HSE06 hybrid DFT gives Cs2BaS2 (Ibam) a calculated band gap of 3.06 eV.
DFT-LDA predicts that MoCuAl4 (I4/mmm, tetragonal) has a calculated band gap of 0.00 eV.
HSE06 hybrid DFT gives BaBeB2O5 (P21) a calculated band gap of 3.92 eV.
DFT (PBEsol) gives LuScCuGa (P4/nmm, tetragonal) a calculated band gap of 0.00 eV.